Compound & Space group & Theory & Result \\
\hline
lead titanate & P21/m & r2SCAN meta-GGA & volume of the unit cell 152.8 Å³; number of formula units Z 2; volume per atom 15.28 Å³ \\
AuHfO5Ti & P21/c & r2SCAN+U & unit cell volume 401.0 Å³; number of formula units Z 4; volume per atom 12.53 Å³ \\
AgFSrTe & P4/nmm & r2SCAN+rVV10 & conventional cell volume 178.1 Å³; number of atoms in the cell 8 \\
BiLaOTe2 & P4/nmm & r2SCAN+rVV10 & volume of the unit cell (Z = 2) 290.4 Å³ \\
C2SbSc4 & Cmcm & r2SCAN meta-GGA & conventional cell volume (28 atoms) 482.2 Å³ \\
Pt3Se4S4 & R3 & r2SCAN meta-GGA & unit-cell volume (hexagonal axes) 657.1 Å³; number of formula units Z 3 \\
OPYZn & P4/nmm & MACE-MPA-0 (machine-learned potential) & volume of the unit cell (8 atoms) 134.0 Å³ \\
Hf2N2Nb & R3m & SevenNet-0 (machine-learned potential) & unit cell volume (hexagonal axes, 15 atoms) 202.4 Å³; volume per atom 13.49 Å³ \\
orthorhombic copper germanium selenide & - & r2SCAN meta-GGA & cell volume V (12 atoms) 258.9 Å³ \\
Hf2LuN2 & R-3m & r2SCAN meta-GGA & unit cell volume (hexagonal axes) 218.2 Å³; number of formula units Z 3 \\
Mn5Si3-type Si3Y5 & - & optB86b-vdW & conventional cell volume 387.8 Å³; number of atoms in the cell 16; volume per atom 24.24 Å³ \\
B2Fe2Ni & P4/mbm & r2SCAN meta-GGA & cell volume V (10 atoms) 86.00 Å³ \\
CsN4Nb3O2 & Immm & r2SCAN+rVV10 & conventional cell volume (Z = 4) 638.4 Å³ \\
FeNiSi2Ti & I-4m2 & MACE-MPA-0 (machine-learned potential) & cell volume V 131.8 Å³; number of atoms in the cell 10 \\
BaCoIO6 & P312 & r2SCAN meta-GGA & unit-cell volume 129.1 Å³; number of formula units Z 1 \\
tin nitride & Pnma & r2SCAN meta-GGA & cell volume (Z = 4) 356.9 Å³ \\